{"compound": "Mg8Rh2Ga intermetallic", "space_group": "#12", "method": "r2SCAN", "Rh 4d orbital occupancy per atom": 9.0, "occupied Rh 4d band center relative to the Fermi level [eV]": -2.22, "Ga 4s orbital occupancy per atom": 1.7, "occupied Ga 4s band center relative to the Fermi level [eV]": -6.20, "Ga 4p orbital occupancy per atom": 3.7, "occupied Ga 4p band center relative to the Fermi level [eV]": -2.43}
{"compound": "Cs2LiAgSe2", "space_group": "Ibam", "method": "r2SCAN+rVV10", "E_above_hull [meV atom⁻¹]": 3, "cohesive energy Ec [eV/atom]": 3.06, "mass density [g/cc]": 5.13}
{"compound": "Al11O15N", "space_group": "#1", "method": "r2SCAN", "remark": "signs depend on the cell's orientation", "nonlinear optical coefficient d33 [pm/V]": -0.19, "nonlinear optical coefficient d16 [pm/V]": -0.15, "nonlinear optical coefficient d23 [pm/V]": 0.09, "nonlinear optical coefficient d31 [pm/V]": 0.05, "nonlinear optical coefficient d12 [pm/V]": 0.05, "nonlinear optical coefficient d22 [pm/V]": -0.05}
{"compound": "Bi2SmO4Cl", "space_group": "#123", "system": "hole transport", "method": "HSE06", "highest power factor normalised by the relaxation time at 300 K [×10¹⁰ W/(m K² s)]": 10, "highest power factor normalised by the relaxation time at 600 K [×10¹⁰ W/(m K² s)]": 30, "highest power factor normalised by the relaxation time at 900 K [×10¹⁰ W/(m K² s)]": 48}
{"compound": "PaBr2Cl", "space_group": "#44", "method": "r2SCAN+rVV10", "electron DOS effective mass [m0]": 6.7, "300 K effective density of conduction-band states NC [cm^-3]": 4.3e+20, "energy offset of the next same-spin conduction band [eV]": 0.00, "hole effective mass [m0]": 29, "hole DOS effective mass [m0]": 19, "VB effective density of states at 300 K [cm^-3]": 2e+21}
{"compound": "hexagonal sodium antimonide", "space_group": "#194", "method": "revPBE+D3", "formation enthalpy [eV/atom]": -0.45, "expt.": "formation enthalpy = -219.5 kJ/mol (298 K)"}
{"compound": "LaCr2Si2C", "space_group": "P4/mmm", "method": "r2SCAN", "bulk modulus [GPa]": 142}
{"compound": "copper neptunium bromide (CuNpBr6)", "space_group": "#5", "method": "r2SCAN+rVV10", "net magnetization [Bohr magnetons per atom]": 0.00}
{"compound": "YZrIr2Al intermetallic", "space_group": "#119", "system": "uniaxial strain ε = +2.4% along [001]", "method": "HSE06", "lowest zone-center optical phonon frequency (negative if imaginary) [cm^-1]": 89.01}
{"compound": "C10H14MnN4O8", "space_group": "#2", "method": "r2SCAN+rVV10", "net magnetization [Bohr magnetons per atom]": 0.14}
{"compound": "strontium gallium phosphide (Sr3Ga2P4)", "space_group": "#15", "system": "electrons as charge carriers", "method": "HSE06+SOC", "maximum PF/τ at 300 K with a Seebeck coefficient of at least 100 μV/K in magnitude [×10¹⁰ W/(m K² s)]": 17}
{"compound": "erbium cobalt silicide (Er2CoSi2)", "space_group": "#12", "method": "r2SCAN", "elastic constant C11 [GPa]": 191, "elastic constant C12 [GPa]": 73.1, "elastic constant C13 [GPa]": 52.1, "elastic constant C22 [GPa]": 209, "elastic constant C23 [GPa]": 51.1, "elastic constant C33 [GPa]": 212}
{"compound": "C14H10F2O4S2", "space_group": "#2", "method": "r2SCAN+rVV10 shifted to the HSE06 gap", "direct absorption onset at α = 1 μm⁻¹ [eV]": 3.28, "calculated absorption onset energy minus bandgap [eV]": 0.06, "direct absorption onset at α = 10 μm⁻¹ [eV]": 3.31, "coefficient of direct absorption for 589 nm light [per μm]": 0.00, "ideal PCE at 0.5 μm absorber thickness (direct transitions only) [%]": 2.0}
{"compound": "hafnium zirconium tin sulfide (Hf2ZrSn2S10)", "space_group": "#8", "system": "two-dimensional crystal, thickness 1 layer", "method": "r2SCAN+D3(BJ)", "cleavage energy Ecl [J m-2]": 0.30}
{"compound": "Nb4VZnSb2", "space_group": "I4/mcm", "method": "r2SCAN", "average volume per atom [Å3/atom]": 17.6}
{"compound": "cesium copper sulfide (CsCu3S2)", "space_group": "#12", "system": "with the lattice vectors of TlCu3S2", "method": "r2SCAN", "lowest zone-center optical phonon frequency (negative if imaginary) [cm^-1]": 22.53}
{"compound": "sodium zinc oxide (Na2ZnO2)", "space_group": "#14", "system": "neutral O_i center, cell size N_atoms = 40", "method": "PBEsol", "calculated widest band gap in the vicinity of the Fermi level [eV]": 1.298, "calculated ε(lowest unoccupied) − ε(highest occupied) [eV]": 1.298}
{"compound": "YSc2Mg3", "space_group": "P4/mmm", "method": "r2SCAN", "average volume per atom [Å3/atom]": 24.8}
{"compound": "Na3CeZr2Te6", "space_group": "C2/m", "method": "r2SCAN+rVV10", "Fermi-level density of states g(EF) in the presence of SOC [per eV per atom]": 0.40}
{"compound": "Hf3PtSe8", "space_group": "P-3m1", "system": "-3% biaxial strain in the (0001) plane", "method": "HSE06+D3(BJ)", "calculated smallest direct gap [eV]": 1.859}
{"compound": "Kr", "space_group": "P63/mmc", "system": "at 8 GPa", "method": "PET-OMAD-S+D3(BJ) (machine-learned potential)", "average volume per atom [Å3/atom]": 27.1}
{"compound": "SrPtCd intermetallic", "space_group": "#62", "method": "r2SCAN", "color coordinate L*": 75, "a*": 4, "b*": -1, "CIELAB chroma C*": 4}
{"compound": "TaRuCo intermetallic", "space_group": "#194", "system": "at p = 9 GPa", "method": "r2SCAN", "electronic density of states near the Fermi level (within about 0.2 eV) [states/eV per atom]": 0.592}
{"compound": "ZnHfN2", "space_group": "R-3m", "method": "DD-r2SCANH", "calculated energy band gap [eV]": 2.37}
{"compound": "sodium magnesium aluminum hydride (NaMgAlH6)", "space_group": "#102", "method": "r2SCAN shifted to the HSE06 gap", "long-wavelength index of refraction": 1.83, "ion-clamped dielectric constant": 3.36, "589 nm refractive index": 1.88, "static electronic birefringence": 0.017, "Δn(589 nm)": 0.017, "reciprocal dispersive power": 23}
{"compound": "CuAgIn intermetallic", "space_group": "#46", "method": "r2SCAN", "absorptive part of the interband relative permittivity at 0.5 eV": 22, "absorptive part of the interband relative permittivity at 0.75 eV": 69, "absorptive part of the interband relative permittivity at 1 eV": 58, "absorptive part of the interband relative permittivity at 1.25 eV": 50, "absorptive part of the interband relative permittivity at 1.5 eV": 48, "absorptive part of the interband relative permittivity at 2 eV": 25}
{"compound": "cadmium tin telluride (CdSnTe2)", "space_group": "#160", "method": "HSE06+D3", "calculated energy band gap [eV]": 1.06}
{"compound": "VHf2S2Se4", "space_group": "#164", "system": "uniaxial strain ε = -1.6% along [0001]", "method": "r2SCAN+D3(BJ)", "electronic density of states near the Fermi level (within about 0.2 eV) [states/eV per atom]": 0.250, "spin polarization near EF [%]": 76.24, "maximum local spin moment [Bohr magnetons]": 1.439, "strain-induced change in total energy [meV atom⁻¹]": 0.722, "σ (uniaxial, tension positive) [GPa]": -0.620}
{"compound": "cesium sodium bismuth arsenide (Cs4Na2BiAs)", "space_group": "#187", "method": "r2SCAN+rVV10 shifted to the HSE06 gap", "calculated absorption onset energy minus bandgap [eV]": 0.38, "direct absorption onset at α = 10 μm⁻¹ [eV]": 1.72, "coefficient of direct absorption for 589 nm light [per μm]": 35, "ideal PCE at 0.5 μm absorber thickness (direct transitions only) [%]": 18.2}
{"compound": "Mn2CoGa intermetallic", "space_group": "#216", "method": "r2SCAN", "electronic density of states near the Fermi level (within about 0.4 eV) [states/eV per atom]": 0.412, "spin polarization near EF [%]": 6.54, "maximum local spin moment [Bohr magnetons]": 3.675}
{"compound": "hafnium cobalt rhodium antimonide (Hf2CoRhSb2)", "space_group": "#122", "method": "r2SCAN", "bulk modulus [GPa]": 153}
{"compound": "strontium thioaluminate", "space_group": "#70", "system": "H_i center, growth conditions giving the lowest defect formation energy", "method": "r2SCAN with HSE06 band edges", "defect formation energy at mid-gap [eV]": 2.12}